First-principles data

r2SCAN predicts that monoclinic LiSeF5 [No. 9] has an E_hull of 14 meV atom⁻¹, a cohesion energy of 3.39 eV per atom and a density of 3.06 g/cm³.